NaLiTa2O6 in R3 was studied in DFT-PBEsol, where its conventional cell volume (hexagonal axes) equals 339.9 Å³ and its number of formula units Z equals 3.
Within DFT-PBE, TaWMo2As4 in Pmm2, No. 25 is found to have a conventional cell volume (Z = 1) of 133.7 Å³.